First-principles data

With r2SCAN, we obtain for hexagonal Al3Y (P63/mmc, No. 194) a volume of the unit cell of 308.2 Å³ and a number of atoms in the cell of 16.
Calculations on orthorhombic ZnMgNa2P2 (Ibam, No. 72) with r²SCAN+rVV10 yield a volume of the unit cell of 472.1 Å³ and a number of formula units Z of 4.
With r2SCAN, we obtain for orthorhombic PdY2Ca (Cmcm, No. 63) a volume of the unit cell of 466.4 Å³, a number of formula units Z of 4 and a volume per atom of 29.15 Å³.
Calculations on Co3CuAl3 (R3m) with SevenNet-0 (machine-learned potential) yield a volume of the unit cell (hexagonal axes, 21 atoms) of 273.9 Å³.
With PBE, we obtain for rhombohedral GaAlIn2S6 (R3, No. 146) a volume of the unit cell (hexagonal axes) of 611.9 Å³ and a number of formula units Z of 3.
With r2SCAN, we obtain for monoclinic V4Ca3O13 (C2/c, No. 15) a volume of the unit cell of 1146 Å³ and a number of atoms in the cell of 80.
Calculations on monoclinic Hg4Mg2TeSe5 (Cm, No. 8) with PBEsol yield a volume of the unit cell of 693.4 Å³ and a number of atoms in the cell of 24.
With r2SCAN, we obtain for tetragonal Zr5S4 (I4/m, No. 87) a volume of the unit cell (18 atoms) of 370.2 Å³.